First-principles data

We ran DFT-r2SCAN on SrLaIr₄ (space group No. 216) and found that its average QTAIM atomic volume of Sr is 15.4 Å^3, its average QTAIM atomic volume of La is 19.0 Å^3 and its average QTAIM atomic volume of Ir is 19.9 Å^3. When ordered Mg₀.₂₅Cd₀.₇₅ (space group No. 139) is calculated with DFT (LDA) (remark: doubtful), the average Fermi velocity is 11.78 10⁵ m/s. We ran perturbation theory (r2SCAN) on GaSbS₄ (space group No. 10) and found that its ε_inf specified in the AMSET settings is 7.9. When BaAgPO₄ (space group No. 82) is calculated with AM05, the conduction-band effective mass is 0.58 m_e. We ran DFT-HSE06 on SrYPt₂ (space group No. 38) (remark: doubtful: it includes the strain energy of another functional's geometry) and found that its formation enthalpy is -1.05 eV per atom. When LaRuSiO₅ (space group No. 55) is calculated with DFT-r2SCAN, the D_calc is 6.21 g/cm³, the energy relative to competing phases is 122 meV per atom and the E_coh per atom is 6.25 eV per atom. When LaZrSe₃ (space group No. 63) is calculated with r2SCAN+rVV10, the ε_2 at 0.5 eV excluding the intraband (Drude) term is 2.9, the ε_2 at 0.75 eV excluding the intraband (Drude) term is 4.7, the ε_2 at 1 eV excluding the intraband (Drude) term is 4.9, the ε_2 at 1.25 eV excluding the intraband (Drude) term is 6.1, the ε_2 at 1.5 eV excluding the intraband (Drude) term is 7.0 and the ε_2 at 2 eV excluding the intraband (Drude) term is 2.3. We ran DFT-HSE06 on a thin film exposing the (101) face of FePt₄Pd (ca. 11 Å thick, outermost platinum exchanged for nickel) and found that its DOS near E_F (about ±0.2 eV) is 0.381 states/eV per atom, its spin polarization P close to the Fermi level is -31.83 % and its maximum atom-resolved spin moment is 3.553 Bohr magnetons. We ran r2SCAN+rVV10 on a random alloy of Cu0.25Ag0.75GaTe2 (space group I-42d) and found that its ΔH_mix is 4.5 meV per atom, its Ω (regular solution model) is 0.096 eV per shared site, its D_calc is 5.98 g/cm³ and its relative volume of mixing ΔV_mix/V_Vegard is 0.0 %. We ran DFT-r2SCAN on La₆MgIn₅ (space group No. 65) and found that its ε_2 at 3 eV excluding the intraband (Drude) term is 9.9 and its ε_2 at 5 eV excluding the intraband (Drude) term is 5.2. When GdBi₃V₄O₁₆ (space group No. 21) is calculated with DFT-r2SCAN, the electron occupation of the 6p subshell per bismuth atom is 1.1, the VBM-referenced center of mass of the occupied Bi 6p partial DOS is -4.08 eV, the electron occupation of the 3d subshell per vanadium atom is 2.9, the VBM-referenced center of mass of the occupied V 3d partial DOS is -3.30 eV, the electron occupation of the 2p subshell per oxygen atom is 4.8 and the VBM-referenced center of mass of the occupied O 2p partial DOS is -2.35 eV. When tricopper silicide (space group No. 47) is calculated with DFT-r2SCAN, the spectral extent of optical hyperbolicity is 0.00 eV and the mean imaginary dielectric constant ε₂ due to interband transitions at wavelengths of 800 to 2500 nm is 32. We ran DFT-PBEsol on Y2BeO4 (space group Pnma) and found that its D_calc is 4.65 g/cm³ and its energy relative to competing phases is 39 meV per atom. We ran DFT-r2SCAN on V₂Co₉Al (space group No. 123) and found that its bare Drude plasma energy is 3.55 eV, its minimum unscreened ħω_p over polarizations is 2.79 eV, its lowest-energy plasmon is 13.54 eV, its −Re(ε)/Im(ε) at a wavelength of 633 nm is 0.22, its solar absorptance α_s (opaque) is 35 % and its daylight transmittance of a 10 nm film is 13 %. We ran DFT-PBEsol on Sr2IrO3 (space group Immm) (on the lattice of Ba2IrO3) and found that its computed energy gap is 0.00 eV. We ran r2SCAN+rVV10 on cubic Tl₂PtCl₆ (100) with an orthorhombic MoP₂ (010) overlayer and found that its shortest distance across the interface is 3.00 Å and its potential step due to the interface dipole is 0.11 eV.